Calculated properties

Ti2SnB2 (space group P-6m2) | DFT (r2SCAN) | cell volume (Z = 1) 63.95 Å³
Co4O3(PO4)2 (space group P-1) | r2SCAN+U | unit cell volume 167.4 Å³ | number of atoms in the cell 17 | volume per atom 9.850 Å³
Cu2NiSn (space group R3m) | PET-OMat-S (machine-learned potential) | unit cell volume (hexagonal axes) 333.8 Å³ | number of atoms in the cell 24 | volume per atom 13.91 Å³
GeAs (germanium arsenide) (space group C2) | r2SCAN+rVV10 | unit cell volume 923.6 Å³ | number of atoms in the cell 40
Ga2SbBr (space group Cm) | PET-OMAD-S+D3(BJ) (machine-learned potential) | unit cell volume (Z = 6) 613.8 Å³ | volume per atom 25.57 Å³
GaInAsN (space group P3m1) | DFT (r2SCAN) | volume of the conventional unit cell 228.5 Å³ | number of formula units Z 3
L21 GdPd2In | DFT (r2SCAN) | volume of the conventional unit cell 313.6 Å³ | number of atoms in the cell 16 | volume per atom 19.60 Å³
Na6LiCuS4 (space group C2/m) | DFT (PBEsol) | volume of the unit cell (Z = 2) 534.7 Å³ | volume per atom 22.28 Å³
CaNi4GeP2 (space group P4/mmm) | MS-B86bl | unit cell volume 110.9 Å³ | number of atoms in the cell 8
Pt2Ge3 (space group P-3m1) | PET-OMAD-S (machine-learned potential) | volume of the conventional unit cell 87.47 Å³ | number of atoms in the cell 5
HfPd4Au4 (space group I4/mmm) | PET-MAD-S 1.6 (machine-learned potential) | conventional cell volume 298.4 Å³ | number of formula units Z 2
SmLuO3 (space group Cm) | DFT (PBE) | unit cell volume 427.5 Å³ | number of atoms in the cell 30 | volume per atom 14.25 Å³
IrSF (space group R3m) | r2SCAN+D3(BJ) | unit-cell volume (hexagonal axes) 142.2 Å³ | number of formula units Z 3
NbMo2 (space group P-3m1) | DFT (PBE) | volume of the unit cell (3 atoms) 49.39 Å³
MgCu2Al (space group Fm-3m) | DFT (r2SCAN) | cell volume V 220.6 Å³ | number of formula units Z 4 | volume per atom 13.79 Å³
TaMnSi2 (space group Cmcm) | DFT (r2SCAN) | unit cell volume (Z = 4) 228.3 Å³ | volume per atom 14.27 Å³
ZrAsS (space group Immm) | r2SCAN+rVV10 | unit cell volume (Z = 4) 229.9 Å³
HfAlGe (space group Cmcm) | rMS-RPBEl | volume of the conventional unit cell (Z = 4) 211.8 Å³ | volume per atom 17.65 Å³
FeMn2PtNi4 (space group Pmmm) | DFT (r2SCAN) (remark: not the ground state) | volume of the conventional unit cell (8 atoms) 97.77 Å³
CaSn2F6 (space group P1) | r2SCAN+rVV10 | unit cell volume (18 atoms) 270.9 Å³
Sc2InN3 (space group Immm) | MACE-MPA-0 (machine-learned potential) | conventional cell volume 142.7 Å³ | number of atoms in the cell 12
Zr2Co (space group I4/mmm) | LAK | unit cell volume 119.7 Å³ | number of atoms in the cell 6 | volume per atom 19.95 Å³
SbSiTe3 (space group R-3) | DFT (r2SCAN) | conventional cell volume (hexagonal axes) 1025 Å³ | number of formula units Z 6 | volume per atom 34.16 Å³
kyawthuite (bismuth antimonate) | DFT (r2SCAN) | volume of the conventional unit cell 316.1 Å³ | number of formula units Z 4